Computed values

Crystal  Space group  Method  Result
NdSmO2(O2)  Cm  r2SCAN  electron effective mass at 19° from the a axis 0.74 m0; effective electron mass in the b direction 0.78 m0; electron effective mass along a direction 19° from the reciprocal axis c* 2.4 m0
Pr5O4(TeO3)2Br3  C2/m  r2SCAN  effective electron mass in the b direction 0.53 m0; effective mass of electrons along the ab-plane normal 1.1 m0; electron effective mass along the a axis 36 m0
K2ZnBr3Cl  P21/m  r2SCAN+rVV10  effective electron mass in the b direction 0.38 m0; electron m* at 8° relative to [10−1] 0.42 m0; effective mass of electrons at an angle of 21° to the normal of the (100) plane 0.45 m0
LaGe3N5  P212121  r2SCAN  electron effective mass along [001] 0.31 m0; electron effective mass along the a axis 0.32 m0; effective electron mass in the b direction 0.33 m0
Rb2MnH5 (rubidium manganese hydride)  P4/mmm  r2SCAN  electron effective mass in the ab plane 0.73 m0
Sc2Ti4O9 (scandium titanium oxide)  Cc  r2SCAN+U  electron effective mass at 5° from the a axis 4.2 m0; effective electron mass in the b direction 5.6 m0; electron effective mass along a direction 5° from the reciprocal axis c* 14 m0
Cs4CuAuP2 (cesium copper gold phosphide)  C2/m  r2SCAN+rVV10  electron effective mass along the a axis 0.30 m0; electron effective mass along [001] 0.42 m0; effective electron mass in the b direction 0.51 m0
C12H18O2S  C2  r2SCAN+rVV10  effective electron mass in the b direction 2.5 m0; effective mass of electrons at an angle of 32° to the normal of the (100) plane 3.3 m0; electron m* at 15° relative to [10−1] 13 m0
Hg3GeO4  P1  r2SCAN+rVV10  electron m* at 15° relative to [11−1] 0.43 m0; electron m* at 9° relative to [1−11] 0.72 m0; electron m* at 5° relative to [011] 0.89 m0
Cs2Ga2TeS3  Cm  r2SCAN+rVV10  electron effective mass along a direction 9° from [001] 0.53 m0; effective electron mass in the b direction 1.2 m0; effective mass of electrons at an angle of 9° to the normal of the (100) plane 1.4 m0
SrH2BrF8  P-1  r2SCAN  me* along [101] 14 m0
AcCrMoO6  P312  r2SCAN+U  electron effective mass in the ab plane 3.4 m0; electron effective mass along [001] 1.7 m0
In2GeTe6  C2/c  r2SCAN+rVV10  electron effective mass at 6° from the a axis 0.31 m0; effective electron mass in the b direction 1.3 m0; electron effective mass along a direction 6° from the reciprocal axis c* 2.0 m0
KBi(NO3)Cl3  P21/c  r2SCAN  electron effective mass along a direction 17° from [001] 5.7 m0; effective electron mass in the b direction 7.8 m0; effective mass of electrons at an angle of 17° to the normal of the (100) plane 9.4 m0
Er(ClO4)3  P63/m  r2SCAN  electron effective mass in the ab plane 2.1 m0; electron effective mass along [001] 0.67 m0
SrCrP2O7  P21/c  r2SCAN+U  effective electron mass in the b direction 4.0 m0
LaAcFeN3 (lanthanum actinium iron nitride)  P21/m  r2SCAN  effective electron mass in the b direction 0.72 m0; electron effective mass at 11° from the a axis 1.4 m0; electron effective mass along a direction 11° from the reciprocal axis c* 1.7 m0
AuCrS2 (gold chromium sulfide)  R3m  r2SCAN  electron effective mass in the ab plane 0.76 m0; electron effective mass along [001] 0.61 m0
BaCoRhO6 (barium cobalt rhodium oxide)  P1  r2SCAN+U  electron effective mass along a direction 8° from the reciprocal axis c* 2.7 m0; electron effective mass at 8° from the a axis 8.7 m0
Cs3Cd2Cl4F3  Imm2  r2SCAN+rVV10  electron effective mass along [001] 0.37 m0; electron effective mass along the a axis 0.52 m0; effective electron mass in the b direction 0.67 m0
SrNi2(PO4)2·2H2O  C2/m  r2SCAN+U  effective electron mass in the b direction 14 m0; electron m* at 10° relative to [101] 37 m0
K2CeInCl8 (potassium cerium indium chloride)  P2/m  r2SCAN+U  effective electron mass in the b direction 9.7 m0
TlPdF4  C2/c  r2SCAN  effective electron mass in the b direction 1.9 m0; electron effective mass along a direction 3° from [001] 1.9 m0; effective mass of electrons at an angle of 3° to the normal of the (100) plane 8.1 m0
ScTaV2O6 (scandium tantalum vanadium oxide)  R3  r2SCAN+U  electron effective mass in the ab plane 2.2 m0; electron effective mass along [001] 4.6 m0
RbTlB2Cl8  P-3  r2SCAN+rVV10  electron effective mass in the ab plane 1.4 m0; electron effective mass along [001] 1.4 m0
LiSH·H2O  C2/m  r2SCAN+rVV10  electron effective mass along a direction 14° from the reciprocal axis c* 0.42 m0; effective electron mass in the b direction 0.51 m0; electron effective mass at 14° from the a axis 0.66 m0
malayaite (CaSnSiO5)  -  r2SCAN  electron effective mass along a direction 5° from [001] 0.41 m0; effective electron mass in the b direction 0.46 m0; effective mass of electrons at an angle of 5° to the normal of the (100) plane 0.47 m0
K2TbYSe4  P2/m  r2SCAN+rVV10  effective electron mass in the b direction 0.47 m0; electron effective mass at 2° from the a axis 0.48 m0; electron effective mass along a direction 2° from the reciprocal axis c* 0.73 m0
NiSb2F12  P-1  r2SCAN+U+rVV10  effective electron mass at 15° to the b* axis 0.70 m0; electron m* at 24° relative to [10−1] 0.75 m0; electron m* at 13° relative to [101] 0.78 m0
MnVSb2O8  Cmmm  r2SCAN+U  electron effective mass along [001] 2.3 m0; effective electron mass in the b direction 10 m0; electron effective mass along the a axis 11 m0
PbZnSn2Cl8 (lead zinc tin chloride)  P-1  r2SCAN+rVV10  electron m* at 12° relative to [110] 0.60 m0; electron m* at 18° relative to [1−10] 3.1 m0; electron effective mass along a direction 9° from the reciprocal axis c* 4.2 m0
AmBr2F  Cm  r2SCAN+rVV10  effective electron mass in the b direction 9.0 m0; effective mass of electrons along the ab-plane normal 24 m0; electron effective mass along the a axis 44 m0